Calculated properties

hybrid DFT (HSE06) gives the zirconium silver silicide Zr₂AgSi in P4/mmm, no. 123 a cell volume of 73.83 Å³, a number of atoms in the cell of 4 and a volume per atom of 18.46 Å³.
DFT (r2SCAN) predicts that Ti₅Co₈Be₃ intermetallic in Pm3̄m, no. 221 has a cell volume V of 182.1 Å³ and a number of atoms in the cell of 16.
AM05 gives the zinc cadmium oxide Zn₃CdO₄ in P4̄3m, no. 215 a conventional cell volume (8 atoms) of 102.0 Å³ and a volume per atom of 12.75 Å³.
r2SCAN+rVV10 predicts that Sr₂P₂Se₆ in P2₁/c, no. 14 has a cell volume V (Z = 2) of 533.6 Å³.
DFT (r2SCAN) gives CaMgIn₆ intermetallic in P4/mmm, no. 123 a unit-cell volume (Z = 1) of 200.0 Å³.
DFT-PBEsol predicts that perovskite MgGeO₃ in Pnma, no. 62 has a cell volume (Z = 4) of 185.1 Å³.
PET-MAD-S 1.6 (machine-learned potential) gives Ti₂VAg intermetallic in P4₂/mmc, no. 131 a unit cell volume of 126.8 Å³ and a number of atoms in the cell of 8.
DFT (r2SCAN) gives KTlAg2S2 in P4/nmm a unit cell volume of 282.7 Å³, a number of formula units Z of 2 and a volume per atom of 23.56 Å³.